According to r²SCAN, BNb₄Si (P4/mcc) has a resistivity times mean free path along worst axis of 20.7 ×10⁻¹⁶ Ω m². At the r²SCAN level, YRh2GeSi (I4mm) shows a resistivity times mean free path along worst axis of 19.8 ×10⁻¹⁶ Ω m². At the r²SCAN level, IrMo₂Rh (Pmm2) shows a resistivity times mean free path along worst axis of 7.85 ×10⁻¹⁶ Ω m². According to r²SCAN, Cu₂MgSi₂Y (P3̄m1) has a resistivity times mean free path along worst axis of 15.4 ×10⁻¹⁶ Ω m². According to r²SCAN, AlV₃ (P4/mmm) has a resistivity times mean free path along worst axis of 70.3 ×10⁻¹⁶ Ω m². According to r²SCAN, Ca₂Ga₃MgPt₄ (P4̄m2) has a resistivity times mean free path along worst axis of 23.3 ×10⁻¹⁶ Ω m². According to r²SCAN, WFeP (Pnma) has a resistivity times mean free path along worst axis of 48.6 ×10⁻¹⁶ Ω m². At the r²SCAN level, LaCuZn (Pmma) shows a resistivity times mean free path along worst axis of 16.3 ×10⁻¹⁶ Ω m². At the r²SCAN level, IrNi₂Zn (Pmm2) shows a resistivity times mean free path along worst axis of 10.4 ×10⁻¹⁶ Ω m² and a spin polarisation of current of 0.0 %. At the r²SCAN level, Ga₇La₂Pt (P4̄m2) shows a resistivity times mean free path along worst axis of 38.1 ×10⁻¹⁶ Ω m². According to r²SCAN, Rh3InSnSe2 (R-3m) has a resistivity times mean free path along worst axis of 64.9 ×10⁻¹⁶ Ω m². At the r²SCAN level, AuHfPd (Cmmm) shows a resistivity times mean free path along worst axis of 25.3 ×10⁻¹⁶ Ω m². According to r²SCAN, N₃NbSc₂ (Pnma) has a resistivity times mean free path along worst axis of 22.0 ×10⁻¹⁶ Ω m². At the r²SCAN level, AsCr₂ (P4/nmm) shows a resistivity times mean free path along worst axis of 19.9 ×10⁻¹⁶ Ω m². At the r²SCAN level, PS₄Se₃Y₈ (R3̄m) shows a resistivity times mean free path along worst axis of 23.6 ×10⁻¹⁶ Ω m². According to r²SCAN, Ag₂In₃IrY₃ (P6̄2m) has a resistivity times mean free path along worst axis of 32.1 ×10⁻¹⁶ Ω m².